Crystal, Space group, Theory, Remark, Result, observed
K₃Ta₃O₆(BO₃)₂, P-62m, r2SCAN, -, energy above hull 0.0 meV/atom; cohesive energy 6.51 eV/atom; density 5.54 g/cm³; formation energy with spin-orbit coupling -2.866 eV/atom, "density = 5.61 g/cm³ (single crystal, measured density)"
CsTlTcBr6, C2, r2SCAN+rVV10, -, energy above hull 129 meV/atom; cohesive energy 3.04 eV/atom; density 4.28 g/cm³; formation energy with spin-orbit coupling -0.941 eV/atom, -
Rb₂NpI₄Br₂, C2/m, r2SCAN+rVV10, -, energy above hull 4 meV/atom; cohesive energy 3.29 eV/atom; density 4.84 g/cm³, -
Hf2ON2, P1, r2SCAN, -, energy above hull 0.0 meV/atom; cohesive energy 7.50 eV/atom; density 10.49 g/cm³; formation energy with spin-orbit coupling -2.463 eV/atom, -
Mg3VO4, Pm-3m, r2SCAN+U, -, energy above hull 18 meV/atom; density 4.08 g/cm³, -
Tl₃CeAc₂Te₆, C2/m, r2SCAN+rVV10, -, energy above hull 20 meV/atom; cohesive energy 4.14 eV/atom; density 7.05 g/cm³; formation energy with spin-orbit coupling -1.258 eV/atom, -
KAgCeCl₆, P-31c, r2SCAN+rVV10, -, energy above hull 28 meV/atom; cohesive energy 3.75 eV/atom; density 3.05 g/cm³, -
Na₄CrO₅, I4, r2SCAN, -, energy above hull 34 meV/atom; cohesive energy 4.02 eV/atom; density 3.13 g/cm³, -
Ra₄CeMn₃O₁₂, R-3m, r2SCAN+U, -, energy above hull 0.0 meV/atom; density 7.95 g/cm³, -
TaOI₂, C2/m, r2SCAN+rVV10, -, energy above hull 0.0 meV/atom; cohesive energy 5.00 eV/atom; density 6.97 g/cm³; formation energy with spin-orbit coupling -1.460 eV/atom, -
RbK3Cd2H8, P-3m1, r2SCAN, -, energy above hull 53 meV/atom; cohesive energy 1.91 eV/atom; density 2.47 g/cm³, -
C₂₁H₁₄NOP, P2₁, r2SCAN+rVV10, -, energy above hull 221 meV/atom; cohesive energy 5.42 eV/atom; density 1.39 g/cm³, -
NaBa₄Ge₃S₁₀Cl, P6₃, r2SCAN+rVV10, -, energy above hull 18 meV/atom; cohesive energy 4.42 eV/atom; density 3.76 g/cm³, "density = 3.823 g/cm³ (hexagonal, calculated from X-ray cell)"
Na₂OsF₆, P-31m, r2SCAN, -, energy above hull 30 meV/atom; cohesive energy 4.16 eV/atom; density 4.92 g/cm³; formation energy with spin-orbit coupling -2.437 eV/atom, -
C12H12AuClF6N3P, P-1, r2SCAN+rVV10, -, energy above hull 240 meV/atom; cohesive energy 4.74 eV/atom; density 2.57 g/cm³; formation energy with spin-orbit coupling -0.602 eV/atom, -
Li₂ZrSn₃S₆, C2/m, r2SCAN, -, energy above hull 91 meV/atom; cohesive energy 4.05 eV/atom; density 4.09 g/cm³; formation energy with spin-orbit coupling -1.012 eV/atom, -
ordered Mg₀.₅Cd₀.₅O, I-42d, r2SCAN, -, energy above hull 111 meV/atom; cohesive energy 4.12 eV/atom; density 5.06 g/cm³, -
Nd(SO₄)Cl, P2₁/c, r2SCAN, 4f levels left out, energy above hull 0.0 meV/atom; density 4.38 g/cm³, -
CsPdRhF₆, Imma, r2SCAN, -, energy above hull 0.0 meV/atom; cohesive energy 3.74 eV/atom; density 4.98 g/cm³, "CsPdRhF6 (cubic, Fd-3m): density = 5.02 g/cm³ (X-ray)"
CaZnMn(AsO₄)₂(OH)·H₂O, P1, r2SCAN+U, -, energy above hull 0.0 meV/atom; density 4.20 g/cm³, -
ordered Hf₀.₅Zr₀.₅O₂, P4/nbm, r2SCAN, -, energy above hull 49 meV/atom; cohesive energy 7.63 eV/atom; density 8.35 g/cm³; formation energy with spin-orbit coupling -3.720 eV/atom, -
BaMg₃(CO₃)₄, R32, r2SCAN, -, energy above hull 36 meV/atom; cohesive energy 5.82 eV/atom; density 3.43 g/cm³, -
HgMnBr3, C2/m, r2SCAN+U+rVV10, -, energy above hull 25 meV/atom; density 5.92 g/cm³; formation energy with spin-orbit coupling -0.921 eV/atom, -
CrC₃N₃H₆S₆, R-3, r2SCAN+rVV10, -, energy above hull 84 meV/atom; cohesive energy 4.12 eV/atom; density 1.94 g/cm³, -